Computed values

- CsYCl2Br2 [R3m, no. 160]: MACE-MPA-0 (machine-learned potential) unit cell volume (hexagonal axes) 636.0 Å³, number of atoms in the cell 18
- orthorhombic PbBr2: GGA-PBE unit cell volume (Z = 4) 510.5 Å³
- ordered BaSi1.5Ge0.5 [Imm2, no. 44]: GGA-PBEsol unit cell volume 304.7 Å³, number of atoms in the cell 12
- HfZrO4 [P-4m2]: GGA-PBEsol unit cell volume (6 atoms) 65.45 Å³
- K2AgCuCl6 [C2/m, no. 12]: r2SCAN+rVV10 unit cell volume 470.2 Å³, number of atoms in the cell 20, volume per atom 23.51 Å³
- Rh14CuAl [P4/mmm, no. 123]: r2SCAN meta-GGA unit cell volume (Z = 1) 217.8 Å³
- CoAg3Al3 [R3m]: GGA-PBEsol unit cell volume (hexagonal axes) 319.6 Å³, number of atoms in the cell 21
- B2NP [P-6m2, no. 187]: DFT-LDA unit cell volume 47.54 Å³, number of atoms in the cell 4, volume per atom 11.89 Å³